We ran r2SCAN+U on Tl2MnPuCl8 (P-1) and found that its Tl-site Vzz is 5.07 ×10²¹ V/m², its ηQ(Tl) is 0.81, its Mn-site Vzz is -6.06 ×10²¹ V/m², its ηQ(Mn) is 0.38, its absolute value of the nuclear quadrupole coupling constant of manganese is 48.4 MHz and its max. NQR freq. (Mn) is 14.1 MHz.

We ran HSEsol on monoclinic HfTeHI (Cm, #8) and found that its calculated E_gap is 1.97 eV.